Q: What does r²SCAN give for FeNi2Au (I4/mmm)?
A: The plasma energy is 6.16 eV, the √⟨v_F²⟩ is 6.03 ×10⁵ m/s, the bulk resistivity × electron mean free path is 9.41 ×10⁻¹⁶ Ω m², the smallest principal plasma frequency is 5.80 eV, the maximum plasma frequency is 6.81 eV and the product of bulk resistivity and mean free path (ρ0λ) along the optimal axis is 7.36 ×10⁻¹⁶ Ω m².

Q: What does r²SCAN give for Fe2Pd5Cu (I4/mmm)?
A: The plasma energy is 3.07 eV, the √⟨v_F²⟩ is 3.83 ×10⁵ m/s, the bulk resistivity × electron mean free path is 23.8 ×10⁻¹⁶ Ω m², the smallest principal plasma frequency is 2.38 eV, the maximum plasma frequency is 3.36 eV and the product of bulk resistivity and mean free path (ρ0λ) along the optimal axis is 19.8 ×10⁻¹⁶ Ω m².

Q: What does r²SCAN give for Co2NiGe (I4/mmm)?
A: The plasma energy is 6.10 eV, the √⟨v_F²⟩ is 4.73 ×10⁵ m/s, the bulk resistivity × electron mean free path is 7.72 ×10⁻¹⁶ Ω m², the smallest principal plasma frequency is 5.99 eV, the maximum plasma frequency is 6.15 eV and the product of bulk resistivity and mean free path (ρ0λ) along the optimal axis is 6.72 ×10⁻¹⁶ Ω m².

Q: What does r²SCAN give for YScZn (Pnma)?
A: The plasma energy is 1.40 eV, the √⟨v_F²⟩ is 2.91 ×10⁵ m/s, the bulk resistivity × electron mean free path is 76.7 ×10⁻¹⁶ Ω m², the smallest principal plasma frequency is 1.24 eV, the maximum plasma frequency is 1.50 eV and the product of bulk resistivity and mean free path (ρ0λ) along the optimal axis is 64.5 ×10⁻¹⁶ Ω m².

Task: estimate the r²SCAN result for Ru3Rh3Pt (P63/m).
Answer: plasma energy 4.28 eV, √⟨v_F²⟩ 2.80 ×10⁵ m/s, bulk resistivity × electron mean free path 8.34 ×10⁻¹⁶ Ω m², smallest principal plasma frequency 3.21 eV, maximum plasma frequency 5.85 eV and product of bulk resistivity and mean free path (ρ0λ) along the optimal axis 4.53 ×10⁻¹⁶ Ω m²

Q: What does r²SCAN+rVV10 give for K2NiCrSe4 (Fddd)?
A: The plasma energy is 1.28 eV, the √⟨v_F²⟩ is 2.06 ×10⁵ m/s, the bulk resistivity × electron mean free path is 64.4 ×10⁻¹⁶ Ω m², the smallest principal plasma frequency is 0.40 eV, the maximum plasma frequency is 1.73 eV and the product of bulk resistivity and mean free path (ρ0λ) along the optimal axis is 36.3 ×10⁻¹⁶ Ω m².

Q: What does r²SCAN give for SrCrN3 (P21/m)?
A: The plasma energy is 1.25 eV, the √⟨v_F²⟩ is 2.54 ×10⁵ m/s, the bulk resistivity × electron mean free path is 91.1 ×10⁻¹⁶ Ω m², the smallest principal plasma frequency is 0.80 eV, the maximum plasma frequency is 1.77 eV and the product of bulk resistivity and mean free path (ρ0λ) along the optimal axis is 48.8 ×10⁻¹⁶ Ω m².

Task: estimate the r²SCAN result for Li5Cu4P6 (Immm).
Answer: plasma energy 4.02 eV, √⟨v_F²⟩ 6.39 ×10⁵ m/s, bulk resistivity × electron mean free path 20.1 ×10⁻¹⁶ Ω m², smallest principal plasma frequency 3.64 eV, maximum plasma frequency 4.58 eV and product of bulk resistivity and mean free path (ρ0λ) along the optimal axis 15.5 ×10⁻¹⁶ Ω m²

Q: What does r²SCAN give for TaW2MoB4 (Pmm2)?
A: The plasma energy is 6.04 eV, the √⟨v_F²⟩ is 6.76 ×10⁵ m/s, the bulk resistivity × electron mean free path is 9.65 ×10⁻¹⁶ Ω m², the smallest principal plasma frequency is 5.66 eV, the maximum plasma frequency is 6.72 eV and the product of bulk resistivity and mean free path (ρ0λ) along the optimal axis is 7.35 ×10⁻¹⁶ Ω m².

Task: estimate the r²SCAN result for Sc3Pd3Al2 (P63/mcm).
Answer: plasma energy 3.54 eV, √⟨v_F²⟩ 3.67 ×10⁵ m/s, bulk resistivity × electron mean free path 16.0 ×10⁻¹⁶ Ω m², smallest principal plasma frequency 3.00 eV, maximum plasma frequency 4.42 eV and product of bulk resistivity and mean free path (ρ0λ) along the optimal axis 10.4 ×10⁻¹⁶ Ω m²

Task: estimate the r²SCAN result for La2ScMg3 (P4/mmm).
Answer: plasma energy 2.59 eV, √⟨v_F²⟩ 2.81 ×10⁵ m/s, bulk resistivity × electron mean free path 23.3 ×10⁻¹⁶ Ω m², smallest principal plasma frequency 2.17 eV, maximum plasma frequency 2.77 eV and product of bulk resistivity and mean free path (ρ0λ) along the optimal axis 20.3 ×10⁻¹⁶ Ω m²

Task: estimate the r²SCAN result for Sc5PdPt4 (P4/mmm).
Answer: plasma energy 6.49 eV, √⟨v_F²⟩ 7.24 ×10⁵ m/s, bulk resistivity × electron mean free path 8.74 ×10⁻¹⁶ Ω m², smallest principal plasma frequency 5.92 eV, maximum plasma frequency 6.76 eV and product of bulk resistivity and mean free path (ρ0λ) along the optimal axis 8.12 ×10⁻¹⁶ Ω m²

Q: What does r²SCAN give for ZrNi9Zn2 (P4/mmm)?
A: The plasma energy is 3.38 eV, the √⟨v_F²⟩ is 2.90 ×10⁵ m/s, the bulk resistivity × electron mean free path is 15.2 ×10⁻¹⁶ Ω m², the smallest principal plasma frequency is 2.37 eV, the maximum plasma frequency is 3.78 eV and the product of bulk resistivity and mean free path (ρ0λ) along the optimal axis is 11.9 ×10⁻¹⁶ Ω m².

Q: What does r²SCAN give for La4Ir3 (R-3m)?
A: The plasma energy is 3.33 eV, the √⟨v_F²⟩ is 5.22 ×10⁵ m/s, the bulk resistivity × electron mean free path is 24.9 ×10⁻¹⁶ Ω m², the smallest principal plasma frequency is 2.96 eV, the maximum plasma frequency is 3.50 eV and the product of bulk resistivity and mean free path (ρ0λ) along the optimal axis is 22.6 ×10⁻¹⁶ Ω m².

Q: What does r²SCAN give for BiCu6S6 (Cm)?
A: The plasma energy is 2.61 eV, the √⟨v_F²⟩ is 2.91 ×10⁵ m/s, the bulk resistivity × electron mean free path is 21.8 ×10⁻¹⁶ Ω m², the smallest principal plasma frequency is 1.54 eV, the maximum plasma frequency is 3.45 eV and the product of bulk resistivity and mean free path (ρ0λ) along the optimal axis is 12.5 ×10⁻¹⁶ Ω m².

Q: What does r²SCAN give for NaYCu2P2 (P-3m1)?
A: The plasma energy is 2.36 eV, the √⟨v_F²⟩ is 5.74 ×10⁵ m/s, the bulk resistivity × electron mean free path is 53.8 ×10⁻¹⁶ Ω m², the smallest principal plasma frequency is 1.47 eV, the maximum plasma frequency is 2.69 eV and the product of bulk resistivity and mean free path (ρ0λ) along the optimal axis is 43.9 ×10⁻¹⁶ Ω m².